PdAgCo8 (No. 12) by MACE-MPA-0 (machine-learned potential) → E_f 0.14 eV per atom
KTe2 (No. 140) by r2SCAN → magnetic moment per atom 0.00 μB/atom